First-principles data

PET-MAD-S 1.6 (machine-learned potential) gives CdHg2S3 (Cmc21) a unit cell volume of 622.2 Å³, a number of formula units Z of 4 and a volume per atom of 25.93 Å³.
r2SCAN+rVV10 gives Sr2CdSbP (Cmc2_1) a unit cell volume (Z = 4) of 599.4 Å³ and a volume per atom of 29.97 Å³.
PBEsol predicts that Ta3WC4 (Pm-3m) has a unit cell volume (Z = 1) of 85.99 Å³ and a volume per atom of 10.75 Å³.
HSE06 gives ZnGaAsS (R3m) a volume of the unit cell (hexagonal axes, 12 atoms) of 258.9 Å³ and a volume per atom of 21.57 Å³.